Simulation summary

monoclinic Cs$_2$KMnC$_6$N$_6$ (P2$_1$/c)
functional: r2SCAN shifted to the HSE06 gap
long-wavelength refractive index: 1.59
high-frequency dielectric constant: 2.52
index of refraction n for 589 nm light: 1.61
long-wavelength Δn: 0.013
birefringence value (Δn) at λ = 589 nm: 0.015
energy at which direct absorption first reaches 1 per micrometre: 2.70 eV

orthorhombic Fe$_4$Zr$_3$Ge$_2$Si$_2$ (Immm)
functional: r2SCAN
logarithmic derivative of the magnetic moment with respect to volume: 1.35
bulk modulus B: 145 GPa